First-principles data

Within HSEsol+SOC, Rh2CuGe in Fm-3m, no. 225 is found to have a conventional cell volume of 202.4 Å³ and a number of atoms in the cell of 16.